Computed values

the magnesium palladium antimonide MgPd<sub>7</sub>Sb<sub>2</sub> (space group I4/mmm) was studied in r²SCAN, where its computed band gap with spin-orbit coupling equals 0.00 eV.

Rb6AlSb3 (space group P21/m) was studied in r2SCAN+rVV10, where its gap slope with pressure equals 136 meV/GPa, its computed gap slope with log volume equals -2.14 eV, its computed least direct gap slope with log volume equals -2.95 eV and its hydrostatic bulk modulus equals 15.8 GPa.

Within r2SCAN+rVV10, the gallium aluminum antimonide GaAlSb<sub>2</sub> (space group R3m) is found to have a rms displacement along one axis at 298 K (Ga) of 0.107 Å, a rms displacement along one axis at 298 K (Al) of 0.105 Å and a rms displacement along one axis at 298 K (Sb) of 0.098 Å.

Within r²SCAN, the Y-Ru-Al compound YRuAl<sub>11</sub> (space group C2/m) is found to have a shear modulus of 51.8 GPa, a Young's modulus of 133 GPa, a Poisson ratio of 0.28, a density of 3.75 g/cm³, a hydrostatic bulk modulus of 102 GPa and a universal anisotropy index of 0.26.